According to r2SCAN, CuSn2SeS3 [R-3m] has a reflectance at 450 nm of 29 %, a reflectance at 550 nm of 30 %, a reflectance at 633 nm of 29 % and a reflectance at 650 nm of 28 %. According to r2SCAN+rVV10, Cs3Sr2CaBr9 [P-3m1] has an electron band mass of 0.37 m₀. According to HSE06, Cs4CdZnGe2 [C2/m] (+1.5% biaxial strain in the (001) plane) has a calculated direct gap Eg,dir of 0.794 eV. According to MACE-MPA-0 (machine-learned potential), In4GaP4Sb [Imm2] has a Debye temperature ΘD from the average sound velocity of 252.3 K. At the r2SCAN level, La2PtAl6Si4 [R-3m] shows a dip position in the reflection spectrum of 490 nm and a minimum reflectance of the dip of 45 %. At the LDA level, NbRhPtPd [P4mm] shows a D(E) averaged from about 0.4 eV below to about 0.4 eV above EF of 0.927 states/eV per atom. According to r2SCAN+rVV10 shifted to the HSE06 gap, CdSnSbP [Cc] has a refractive index for 589 nm light polarised parallel to the c-axis of 3.56, a b-axis refractive index at 589 nm of 4.35 and a n(589 nm) for E ⊥ bc of 4.55. According to r2SCAN, TiVNi4Zn2Sb4 [P-42m] has a maximum atomic magnetic moment μ_max of 1.78 μB, a saturation magnetization of 0.00 T, a magnitude of the spin polarisation P at the Fermi energy of 0.00 % and an E(lowest non-FM order) − E(FM) of -32 meV per magnetic atom. At the r2SCAN level, LiTbSe2 [R-3m] shows an elastic tensor component C11 of 100 GPa, an elastic tensor component C12 of 27.5 GPa, an elastic tensor component C13 of 20.4 GPa, an elastic tensor component C33 of 68.4 GPa, an elastic tensor component C44 of 18.6 GPa and an elastic tensor component C14 of -3.5 GPa. According to r2SCAN+rVV10, C6H18SSi2 [C2/c] has an EFG Vzz (Si) of 5.51 ×10²¹ V/m², an EFG asymmetry parameter η at the Si site of 0.10, an EFG Vzz (S) of -12.1 ×10²¹ V/m², an EFG asymmetry parameter η at the S site of 0.69, a magnitude of CQ(S) of 20.3 MHz and a highest NQR transition frequency for S of 10.9 MHz. According to r2SCAN+rVV10, K4LiCe3S8 [R-3m] has a V/N of 26 Å^3/atom. At the r2SCAN level, potassium periodate [I41/a] (at 300 K) shows a median free path of the heat carriers of 9.8 nm, a median velocity of the phonons responsible for heat conduction of 1.8 km/s and a median lifetime of the phonons responsible for heat conduction of 4.6 ps.